With r2SCAN+rVV10, we obtain for Y6Sb2AsSe3 in C2/m a ΔE_hull of 19 meV per atom, an energy of cohesion of 5.38 eV per atom, a DOS at the Fermi level of 0.34 per eV per atom, a bare Sommerfeld coefficient of 9.6 mJ/(mol K²), a density of 5.84 g/cm³ and an E_form (SOC) of -1.812 eV per atom.

With r²SCAN, we obtain for Sc8Ge3Te4S in R-3m, No. 166 a ΔE_hull of 10 meV per atom, an energy of cohesion of 4.83 eV per atom, a DOS at the Fermi level of 0.33 per eV per atom, a bare Sommerfeld coefficient of 12.5 mJ/(mol K²), a density of 5.08 g/cm³ and an E_form (SOC) of -1.328 eV per atom.

With r2SCAN+rVV10, we obtain for Y4Sb2AsTe in P2/m, No. 10 a ΔE_hull of 35 meV per atom, an energy of cohesion of 5.14 eV per atom, a DOS at the Fermi level of 0.23 per eV per atom, a bare Sommerfeld coefficient of 4.32 mJ/(mol K²), a density of 5.93 g/cm³ and an E_form (SOC) of -1.568 eV per atom.

Calculations on Y8Ge3Te3Se in R-3m, No. 166 with r2SCAN+rVV10 yield a ΔE_hull of 65 meV per atom, an energy of cohesion of 5.20 eV per atom, a DOS at the Fermi level of 0.36 per eV per atom, a bare Sommerfeld coefficient of 12.9 mJ/(mol K²), a density of 5.49 g/cm³ and an E_form (SOC) of -1.384 eV per atom.

With r²SCAN, we obtain for InGa5Al in P4/mmm a ΔE_hull of 104 meV per atom, an energy of cohesion of 2.78 eV per atom, a DOS at the Fermi level of 0.34 per eV per atom, a bare Sommerfeld coefficient of 5.53 mJ/(mol K²) and a density of 5.95 g/cm³.

Calculations on NbRuPtCu in Pmmm with r²SCAN yield a ΔE_hull of 60 meV per atom, an energy of cohesion of 5.94 eV per atom, a DOS at the Fermi level of 0.21 per eV per atom, a bare Sommerfeld coefficient of 2.00 mJ/(mol K²), a density of 13.06 g/cm³ and an E_form (SOC) of -0.364 eV per atom.

With r²SCAN, we obtain for Ca2Ga3Al2 in C2/m a ΔE_hull of 83 meV per atom, an energy of cohesion of 3.23 eV per atom, a DOS at the Fermi level of 0.28 per eV per atom, a bare Sommerfeld coefficient of 4.62 mJ/(mol K²) and a density of 3.88 g/cm³.

Calculations on NaSr2 in I4/mmm, No. 139 with r²SCAN yield a ΔE_hull of 18 meV per atom, an energy of cohesion of 1.54 eV per atom, a DOS at the Fermi level of 0.75 per eV per atom, a bare Sommerfeld coefficient of 5.34 mJ/(mol K²) and a density of 2.19 g/cm³.

Calculations on MgSbH in P2/m with r²SCAN yield a ΔE_hull of 76 meV per atom, an energy of cohesion of 2.41 eV per atom, a DOS at the Fermi level of 0.16 per eV per atom, a bare Sommerfeld coefficient of 1.11 mJ/(mol K²), a density of 4.54 g/cm³ and an E_form (SOC) of -0.212 eV per atom.

With r²SCAN, we obtain for Y2AsS in R-3m, No. 166 a ΔE_hull of 2 meV per atom, an energy of cohesion of 5.59 eV per atom, a DOS at the Fermi level of 0.30 per eV per atom, a bare Sommerfeld coefficient of 2.88 mJ/(mol K²) and a density of 5.16 g/cm³.

Calculations on Zr2V3Fe in R-3m, No. 166 with r²SCAN yield a ΔE_hull of 3 meV per atom, an energy of cohesion of 5.06 eV per atom, a DOS at the Fermi level of 0.80 per eV per atom, a bare Sommerfeld coefficient of 11.34 mJ/(mol K²) and a density of 6.71 g/cm³.

Calculations on Zr3Ni4Ge2Si2 in Immm, No. 71 with r²SCAN yield a ΔE_hull of 0.0 meV per atom, an energy of cohesion of 5.66 eV per atom, a DOS at the Fermi level of 0.19 per eV per atom, a bare Sommerfeld coefficient of 5.0 mJ/(mol K²) and a density of 7.38 g/cm³.